First-principles data

Q: What does PBEsol give for Ba₂ZrTiO₆ in #225 (uniaxial strain ε = +1.5% along [110]) (remark: doubtful)?
A: The hole eff. mass (directional harmonic avg.) is 1.211 m_0.

Experiment gives GeO2 (rutile, P42/mnm) a band gap of 4.6 eV.
Q: What does HSE06 give for alpha-PbO2-type germanium dioxide?
A: The calculated E_gap is 4.0 eV.

Q: What does PBE give for the Ti-doped Cu Σ11(113) grain boundary?
A: The separation work is 3.02 J/m^2, the grain-boundary segregation energy E_seg is -0.342 eV per solute, the segregation energy for the most loosely bound solute is -0.342 eV and the grain boundary excess length is 0.624 Å.

Q: What does PBE give for Be7SiN6 in Pm?
A: The formation enthalpy is -1.0 eV atom⁻¹.